Simulation summary

## CeNaSe2 (space group R-3m, rhombohedral)
MACE-MPA-0+D3(BJ) (machine-learned potential) results
conventional cell volume (hexagonal axes): 316.0 Å³
number of formula units Z: 3

## Ba4Mg2B3C9O15N9 (space group R3)
DFT-HSE06 results
conventional cell volume (hexagonal axes, 126 atoms): 1463 Å³

## IrRu2Si3 (space group P4/mmm, tetragonal)
DFT-r2SCAN results
conventional cell volume: 76.00 Å³
number of formula units Z: 1

## Pb3Si3N8 (space group P-6, hexagonal)
DFT-PBEsol results
conventional cell volume: 192.1 Å³
number of formula units Z: 1